According to r2SCAN with HSE06 band edges, an aluminum-for-tin substitution (Al(Sn)) in inverse spinel zinc orthostannate (P4122) has a transition level ε(1+/0) measured down from the CBM of 2.73 eV, a transition level ε(0/1−) measured from the VBM of 1.26 eV and a transition level ε(0/1−) measured down from the CBM of 2.00 eV.
At the DD-RSH-CAM level, a zinc vacancy (V(Zn)) in MgZnSeS (R3m) (remark: further charges may be stable) shows a transition level ε(3+/2+) measured down from the CBM of 3.77 eV, a transition level ε(2+/0) measured from the VBM of 1.03 eV, a transition level ε(2+/0) measured down from the CBM of 2.83 eV, a transition level ε(0/1−) measured from the VBM of 1.44 eV and a transition level ε(0/1−) measured down from the CBM of 2.42 eV.
At the r2SCAN with HSE06 band edges level, a silicon-for-zirconium substitution (Si(Zr)) in ferroelectric orthorhombic zirconia (remark: further charges may be stable) shows a transition level ε(4+/3+) measured down from the CBM of 4.81 eV, a transition level ε(3+/2+) measured from the VBM of 0.74 eV, a transition level ε(3+/2+) measured down from the CBM of 4.76 eV, a transition level ε(2+/0) measured from the VBM of 1.11 eV, a transition level ε(2+/0) measured down from the CBM of 4.38 eV and a transition level ε(0/1−) measured from the VBM of 4.79 eV.
At the r2SCAN with HSE06 band edges level, an yttrium antisite on the arsenic site (Y(As)) in zircon-type yttrium arsenate (I41/amd) shows a transition level ε(4+/3+) measured down from the CBM of 5.99 eV, a transition level ε(3+/2+) measured from the VBM of 0.98 eV, a transition level ε(3+/2+) measured down from the CBM of 5.13 eV, a transition level ε(2+/1+) measured from the VBM of 1.03 eV and a transition level ε(2+/1+) measured down from the CBM of 5.08 eV.
At the DD-RSH-CAM level, V on Pb's site in K2Pb(SO4)2 (R-3m) shows a transition level ε(2+/1+) measured down from the CBM of 7.25 eV, a transition level ε(1+/0) measured from the VBM of 3.56 eV, a transition level ε(1+/0) measured down from the CBM of 4.55 eV, a transition level ε(0/1−) measured from the VBM of 7.14 eV and a transition level ε(0/1−) measured down from the CBM of 0.97 eV.
According to DD-RSH-CAM, an antimony-for-silicon substitution (Sb(Si)) in 3C-silicon carbide (F-43m) (remark: further charges may be stable) has a transition level ε(1+/0) measured down from the CBM of 0.04 eV.
According to r2SCAN+rVV10 with HSE06 band edges, a sulfur vacancy (V(S)) in AlPS4 (aluminum thiophosphate) (P-42c) has a transition level ε(1+/0) measured down from the CBM of 2.91 eV and a transition level ε(0/2−) measured from the VBM of 2.65 eV.